Calculated properties

We ran G₀W₀@r²SCAN (with r²SCAN's spin-orbit coupling added) on Zn2Si2SbAs3 (No. 5) and found that its calculated spin-orbit-corrected G0W0 minimum direct gap is 1.41 eV and its calculated G0W0+SOC direct–fundamental gap difference is 0.00 eV.

We ran G₀W₀@r²SCAN (with r²SCAN's spin-orbit coupling added) on ZrMo2O8 (No. 164) and found that its calculated spin-orbit-corrected G0W0 minimum direct gap is 5.31 eV and its calculated G0W0+SOC direct–fundamental gap difference is 0.06 eV.

We ran G₀W₀@r²SCAN on alpha-NaAlO2 and found that its calculated spin-orbit-corrected G0W0 minimum direct gap is 8.56 eV and its calculated G0W0+SOC direct–fundamental gap difference is 0.00 eV.